DFT results

crystal, space group, case, method, result
chalcopyrite CuBSe2, "I-42d, No. 122", positive charge carriers (holes), r2SCAN + SOC, maximum PF/τ at 300 K with a Seebeck coefficient of at least 100 μV/K in magnitude 6.7 ×10¹⁰ W/(m K² s)
HoRh3C, Pm-3m, holes, HSE06, (S²σ/τ)_max at T = 300 K 29 ×10¹⁰ W/(m K² s); (S²σ/τ)_max at T = 600 K 120 ×10¹⁰ W/(m K² s); (S²σ/τ)_max at T = 900 K 220 ×10¹⁰ W/(m K² s)
LuOBr, "P4/nmm, No. 129", positive charge carriers (holes), HSE06 + SOC, maximum PF/τ at 300 K with a Seebeck coefficient of at least 100 μV/K in magnitude 8.1 ×10¹⁰ W/(m K² s)
hexagonal BN, -, positive charge carriers (holes), HSE06 + SOC, (S²σ/τ)_max at T = 300 K 36 ×10¹⁰ W/(m K² s); (S²σ/τ)_max at T = 600 K 73 ×10¹⁰ W/(m K² s); (S²σ/τ)_max at T = 900 K 110 ×10¹⁰ W/(m K² s)